* WZ gallium monoarsenide, H interstitial (H_i), Δμ at the growth limit of lowest defect ΔHf: r2SCAN with HSE06 band edges charge-state +1 formation energy (EF at the VB maximum) 1.60 eV, charge-state 0 formation energy (EF at the VB maximum) 2.62 eV, charge-state -1 formation energy (EF at the VB maximum) 2.90 eV
* In3SbSe6 in P21/m, Se vacancy (V_Se), 2e site, x = 0.64, y = 0.25, z = 0.06, in the growth limit that most favours the defect: r2SCAN+rVV10 with HSE06 band edges (remark: further charges may be stable; By its imaginary polar vibration the perfect crystal would distort at 0 K, and these numbers are for the undistorted form) charge-state +2 formation energy (EF at the VB maximum) -0.73 eV, charge-state 0 formation energy (EF at the VB maximum) 0.36 eV
* SrAs in P-62m, Si substitutional on As (Si_As), 2e site, x = 0, y = 0, z = 0.3, in the growth limit that most favours the defect: r2SCAN+rVV10 with HSE06 band edges charge-state +1 formation energy (EF at the VB maximum) 1.92 eV, charge-state -1 formation energy (EF at the VB maximum) 2.93 eV
* Ba4Hf3O10 in I4/mmm, Cl substitutional on O (Cl_O), 4e site, x = 0, y = 0, z = 0.21, in the growth limit that most favours the defect: r2SCAN with HSE06 band edges charge-state +1 formation energy (EF at the VB maximum) -2.41 eV, charge-state 0 formation energy (EF at the VB maximum) 2.77 eV
* Ba4Ga2O7 in P21/c, Ga vacancy, site 4e at 0.07 0.07 0.2, in the growth that favours it most: r2SCAN with HSE06 band edges charge-state -3 formation energy (EF at the VB maximum) 8.73 eV
* chalcopyrite zinc tin antimonide, Sb vacancy (V_Sb), Δμ at the growth limit of lowest defect ΔHf: r2SCAN+rVV10 with HSE06 band edges charge-state 0 formation energy (EF at the VB maximum) 1.67 eV, charge-state -1 formation energy (EF at the VB maximum) 1.69 eV
* BaBi2B4O10 in P21/c, Sn substitutional on Bi (Sn_Bi), 4e site, x = 0.27, y = 0.65, z = 0.63, in the growth limit that most favours the defect: r2SCAN with HSE06 band edges charge-state +1 formation energy (EF at the VB maximum) -0.63 eV, charge-state 0 formation energy (EF at the VB maximum) 1.51 eV, charge-state -1 formation energy (EF at the VB maximum) 3.89 eV
* Sr-hardystonite (distrontium zinc disilicate), P substitutional on Si (P_Si), Δμ at the growth limit of lowest defect ΔHf: r2SCAN with HSE06 band edges charge-state +1 formation energy (EF at the VB maximum) -2.92 eV, charge-state -1 formation energy (EF at the VB maximum) 7.07 eV
* RhGeTe3 in R-3, Te vacancy, in the growth that favours it most: r2SCAN+rVV10 with HSE06 band edges charge-state 0 formation energy (EF at the VB maximum) 1.97 eV, charge-state -1 formation energy (EF at the VB maximum) 2.52 eV, charge-state -2 formation energy (EF at the VB maximum) 3.61 eV
* K2SeBr6 in P4/mnc, interstitial Br, in equilibrium with the phases into which the crystal would decompose: r2SCAN+rVV10 with HSE06 band edges charge-state +1 formation energy (EF at the VB maximum) 0.28 eV, charge-state 0 formation energy (EF at the VB maximum) 1.85 eV, charge-state -1 formation energy (EF at the VB maximum) 3.85 eV
* InSbS in C2/m, Br substitutional on S (Br_S), Δμ at the growth limit of lowest defect ΔHf: r2SCAN+rVV10 with HSE06 band edges (remark: further charges may be stable) charge-state +1 formation energy (EF at the VB maximum) -0.01 eV, charge-state 0 formation energy (EF at the VB maximum) 1.05 eV, charge-state -1 formation energy (EF at the VB maximum) 2.09 eV, charge-state -2 formation energy (EF at the VB maximum) 3.60 eV, charge-state -3 formation energy (EF at the VB maximum) 5.12 eV
* Bi4In2S9 in P-3c1, Pb on Bi's site, site 4d at 1/3 2/3 0.02, in the growth that favours it most: r2SCAN+rVV10 with HSE06 band edges charge-state 0 formation energy (EF at the VB maximum) 0.72 eV, charge-state -1 formation energy (EF at the VB maximum) 0.72 eV
* orthorhombic perovskite YGaO3, Ga self-interstitial (Ga_i), Δμ at the growth limit of lowest defect ΔHf: r2SCAN with HSE06 band edges (remark: further charges may be stable) charge-state +3 formation energy (EF at the VB maximum) -5.13 eV, charge-state +1 formation energy (EF at the VB maximum) 3.63 eV
* paracelsian-type SrGa2Si2O8, H interstitial (H_i), Δμ at the growth limit of lowest defect ΔHf: r2SCAN with HSE06 band edges charge-state +1 formation energy (EF at the VB maximum) -2.19 eV, charge-state -1 formation energy (EF at the VB maximum) 6.57 eV
* 2H-YCuO2 in P63/mmc, Zr substitutional on Y (Zr_Y), Δμ at the growth limit of lowest defect ΔHf: r2SCAN with HSE06 band edges charge-state +1 formation energy (EF at the VB maximum) -0.29 eV, charge-state 0 formation energy (EF at the VB maximum) 2.63 eV, charge-state -1 formation energy (EF at the VB maximum) 5.24 eV
* chalcopyrite silver gallium disulfide in I-42d, S self-interstitial (S_i), Δμ at the growth limit of lowest defect ΔHf: r2SCAN with HSE06 band edges charge-state +2 formation energy (EF at the VB maximum) 1.11 eV, charge-state +1 formation energy (EF at the VB maximum) 1.06 eV, charge-state 0 formation energy (EF at the VB maximum) 1.65 eV, charge-state -1 formation energy (EF at the VB maximum) 4.33 eV, charge-state -2 formation energy (EF at the VB maximum) 6.27 eV
* Hg4BeSe5 in I-4, vanadium substitutional on Hg, Δμ at the growth limit of lowest defect ΔHf: r2SCAN+rVV10 with HSE06 band edges (remark: further charges may be stable) charge-state +3 formation energy (EF at the VB maximum) 0.45 eV, charge-state +2 formation energy (EF at the VB maximum) 0.21 eV, charge-state +1 formation energy (EF at the VB maximum) 0.17 eV
* barium trisulfide (BaS3) in P-421m, O substitutional on S (O_S), 4e site, x = 0.18, y = 0.68, z = 0.48, in the growth limit that most favours the defect: r2SCAN+rVV10 with HSE06 band edges (remark: further charges may be stable) charge-state +1 formation energy (EF at the VB maximum) 0.75 eV, charge-state 0 formation energy (EF at the VB maximum) 1.31 eV
* zincblende Ge0.5Si0.5 in F-43m, H interstitial (H_i), Δμ at the growth limit of lowest defect ΔHf: r2SCAN with HSE06 band edges charge-state +1 formation energy (EF at the VB maximum) 1.70 eV, charge-state 0 formation energy (EF at the VB maximum) 2.45 eV, charge-state -1 formation energy (EF at the VB maximum) 2.67 eV
* In2AlN3 in Cmc21, O substitutional on N (O_N), 8b lattice site, (x, y, z) = (0.15, 0.18, 0.6), host decomposition phases as chemical reservoirs: r2SCAN with HSE06 band edges (remark: further charges may be stable) charge-state +1 formation energy (EF at the VB maximum) -1.47 eV
* thulium oxide iodide (TmOI) in P4/nmm, O antisite on the I site (O_I), Δμ at the growth limit of lowest defect ΔHf: r2SCAN+rVV10 with HSE06 band edges charge-state +1 formation energy (EF at the VB maximum) 2.28 eV, charge-state 0 formation energy (EF at the VB maximum) 3.64 eV, charge-state -1 formation energy (EF at the VB maximum) 4.50 eV
* Ag2GeTeS2 in Imm2, F substitutional on Te (F_Te), Δμ at the growth limit of lowest defect ΔHf: r2SCAN+rVV10 with HSE06 band edges charge-state +1 formation energy (EF at the VB maximum) 1.03 eV, charge-state 0 formation energy (EF at the VB maximum) 1.42 eV, charge-state -1 formation energy (EF at the VB maximum) 2.03 eV
* ordered CdTe0.875Se0.125 in F-43m, Se antisite on the Te site (Se_Te), at (0, 0, 0) on Wyckoff site 4a, growth optimized to form this defect: r2SCAN+rVV10 with HSE06 band edges charge-state 0 formation energy (EF at the VB maximum) 0.01 eV
* Ba2YGaTe5 in Cmc21, K substitutional on Ba (K_Ba), at (0, 0.13, 0.36) on Wyckoff site 4a, growth optimized to form this defect: r2SCAN+rVV10 with HSE06 band edges (remark: further charges may be stable) charge-state +1 formation energy (EF at the VB maximum) 1.09 eV, charge-state 0 formation energy (EF at the VB maximum) 0.90 eV, charge-state -1 formation energy (EF at the VB maximum) 1.09 eV
* boron subphosphide (B6P) in R-3m, N substitutional on P (N_P), Δμ at the growth limit of lowest defect ΔHf: r2SCAN with HSE06 band edges charge-state 0 formation energy (EF at the VB maximum) 1.93 eV, charge-state -1 formation energy (EF at the VB maximum) 4.08 eV, charge-state -2 formation energy (EF at the VB maximum) 7.23 eV
* BiIn3Te6 in P21/m, Bi on In's site, site 2e at 0.85 0.25 0.31, in the growth that favours it most: r2SCAN+rVV10 with HSE06 band edges (remark: further charges may be stable) charge-state 0 formation energy (EF at the VB maximum) 0.00 eV
* BT4 (BaTi4O9) in Pmmn, O vacancy (V_O), 4e site, x = 0.25, y = 0.6, z = 0.94, in the growth limit that most favours the defect: r2SCAN with HSE06 band edges (remark: further charges may be stable) charge-state +2 formation energy (EF at the VB maximum) -5.73 eV, charge-state +1 formation energy (EF at the VB maximum) -2.08 eV
* CaZr2TeO8 in Cmmm, H interstitial (H_i), Δμ at the growth limit of lowest defect ΔHf: r2SCAN with HSE06 band edges (remark: further charges may be stable) charge-state +1 formation energy (EF at the VB maximum) -1.93 eV, charge-state -1 formation energy (EF at the VB maximum) 4.34 eV
* Cu2MgGeTe4 in I-42m, Te vacancy (V_Te), Δμ at the growth limit of lowest defect ΔHf: r2SCAN+rVV10 with HSE06 band edges (remark: further charges may be stable) charge-state 0 formation energy (EF at the VB maximum) 1.93 eV
* ordered ZnTe0.5Se0.5 in P-4m2, Tb substitutional on Zn (Tb_Zn), Δμ at the growth limit of lowest defect ΔHf: r2SCAN+rVV10 with HSE06 band edges (remark: further charges may be stable) charge-state +1 formation energy (EF at the VB maximum) 0.54 eV, charge-state -1 formation energy (EF at the VB maximum) 4.42 eV, charge-state -2 formation energy (EF at the VB maximum) 7.16 eV
* Zr(PO4)F in C2/c, interstitial O, in the growth that favours it most: r2SCAN with HSE06 band edges charge-state +1 formation energy (EF at the VB maximum) 1.55 eV, charge-state 0 formation energy (EF at the VB maximum) 2.90 eV, charge-state -1 formation energy (EF at the VB maximum) 5.29 eV
* Ca9CdO10 in C2/m, Li on Cd's site, in the growth that favours it most: r2SCAN with HSE06 band edges (remark: further charges may be stable) charge-state +1 formation energy (EF at the VB maximum) 2.28 eV, charge-state 0 formation energy (EF at the VB maximum) 1.65 eV, charge-state -1 formation energy (EF at the VB maximum) 2.56 eV